First-principles data

* anatase titanium(IV) oxide: r²SCAN0 unit cell volume (Z = 4) 134.0 Å³
* In2GaAs2P5 (space group R3m, rhombohedral): GFN1-xTB (tight binding) volume of the unit cell (hexagonal axes) 675.8 Å³, number of formula units Z 3